First-principles data

r2SCAN meta-GGA gives RuCoFe6 in No. 166 a reflectance dip wavelength of 430 nm and a dip reflectance of 51 %.

r2SCAN meta-GGA predicts that the 119Sn Mössbauer spectrum of Sr2Au3Sn5 in Ibam has an average Mössbauer isomer shift (IS) referenced to CaSnO3 or SnO2 of 2.16 mm/s.